DFT results

We ran PBEsol on Cd2AsI (R-3m) and found that its unit cell volume (hexagonal axes, 12 atoms) is 311.9 Å³ and its volume per atom is 25.99 Å³. We ran r²SCAN+SOC on Ga4NAs3 (Amm2) and found that its volume of the conventional unit cell (16 atoms) is 313.8 Å³. We ran GAM on cubic CaCu3Ge4O12 (#204) and found that its unit-cell volume is 401.8 Å³, its number of formula units Z is 2 and its volume per atom is 10.04 Å³. We ran BEEF-vdW on cubic ordered BaMg0.75Cd0.25 (#229) and found that its cell volume (16 atoms) is 653.2 Å³.